Computed values

With DFT (r2SCAN), we obtain for ordered Hg0.25Zn0.75S0.25Se0.75 in Cm (+2.4% biaxial strain in the (001) plane) a computed smallest valence-to-conduction band gap at the same k-point of 1.010 eV.
Calculations on the (0001) surface of BaIr2Cu in R3m (ending in Cu over Ir) with DFT (r2SCAN) yield an E_vac − E_F of 5.3 eV.
With DD-RSH-CAM, we obtain for SrBaAsI in R3m (+1.6% biaxial strain in the (11-20) plane) a computed smallest valence-to-conduction band gap at the same k-point of 2.578 eV.
With r2SCAN+rVV10, we obtain for C20H20CdN2O8 in P-1 a single-crystal elastic constant C45 of -5.4 GPa, a single-crystal elastic constant C46 of -1.5 GPa and a single-crystal elastic constant C56 of -0.4 GPa.
With r2SCAN+U, we obtain for NpO5S in C2/c a convex hull distance ΔE_hull of 0.0 meV/atom and a density of 5.17 g/cm^3.
Calculations on TcZnF6 in R-3 with DFT (r2SCAN) yield a d_NN(Tc–F) of 1.94 angstrom and a d_NN(Zn–F) of 2.02 angstrom.
Calculations on a v(Si)^{×} center in C40 vanadium disilicide in P6422 (Si-rich) with DFT (r2SCAN) yield a formation energy before relaxation of 2.66 eV.
With r2SCAN and r2SCAN+rVV10, we obtain for Sb6O5F8 in P1 a wavenumber of the highest-lying longitudinal polar phonon of 812 cm^-1.